{"formula": "Ba2CaWO6", "sg": "I4/m", "xc": "PET-OMAD-S (machine-learned potential)", "lowest optical phonon frequency at Γ (imaginary shown as negative) [cm^-1]": 38.78, "mean linear expansion coefficient α at 300 K [ppm/°C]": 11.18, "linear thermal expansion coefficient perpendicular to the c axis at 300 K [ppm/°C]": 18.35, "linear expansion coefficient α_∥c at 300 K [ppm/°C]": -3.173, "mode-averaged Grüneisen parameter at T = 300 K": 1.682, "isobaric heat capacity C_p at T = 300 K [J/(mol K)]": 209.5}
{"formula": "W5MoN6", "sg": "P3m1", "xc": "PBEsol+DMFT", "coefficient of the T-linear term in the electronic heat capacity [mJ/(mol K²)]": 21.36}
{"formula": "barium magnesium tin selenide BaMgSn₂Se₆", "sg": "#15", "xc": "PET-MAD, harmonic, at constant volume, on a structure that the potential relaxed and DFT didn't", "harmonic vibrational heat capacity at T = 298 K using a machine-learning force field (MLFF) [J/(mol K)]": 239}
{"formula": "YPt2Au", "sg": "P4/mmm", "xc": "r2SCAN meta-GGA", "E_above_hull [meV atom⁻¹]": 16, "atomisation energy per atom [eV per atom]": 5.69, "DOS at E_F [per eV per atom]": 0.20, "Sommerfeld parameter γ from the bare DOS at E_F [mJ/(mol K²)]": 1.92, "crystallographic density D_x [g/cm³]": 15.75, "formation enthalpy with spin-orbit coupling [eV per atom]": -0.934}
{"formula": "RhZnIn", "sg": "Cmcm", "xc": "r2SCAN meta-GGA", "E_above_hull [meV atom⁻¹]": 39, "atomisation energy per atom [eV per atom]": 3.51, "DOS at E_F [per eV per atom]": 0.45, "Sommerfeld parameter γ from the bare DOS at E_F [mJ/(mol K²)]": 3.15, "crystallographic density D_x [g/cm³]": 9.42}
{"formula": "intermetallic AcTl₃", "sg": "#221", "xc": "r2SCAN meta-GGA", "E_above_hull [meV atom⁻¹]": 0.0, "atomisation energy per atom [eV per atom]": 2.82, "DOS at E_F [per eV per atom]": 0.58, "Sommerfeld parameter γ from the bare DOS at E_F [mJ/(mol K²)]": 5.44, "crystallographic density D_x [g/cm³]": 11.26, "formation enthalpy with spin-orbit coupling [eV per atom]": -0.423}
{"formula": "zirconium niobium carbide ZrNb₅C₄", "sg": "#12", "xc": "r²SCAN, harmonic, at constant volume", "constant-volume heat capacity at 298 K (r2SCAN, harmonic approximation) [J/(mol K)]": 191}
{"formula": "β-K2SO4-type barium orthosilicate (Ba2SiO4)", "xc": "r²SCAN, quasi-harmonic to first order, at constant pressure, with the electrons' part, if any", "constant-pressure heat capacity C_p at 300 K computed with the r2SCAN functional [J/(mol K)]": 136.5, "experimental value": "heat capacity 134.9 J/(mol K) (298 K)"}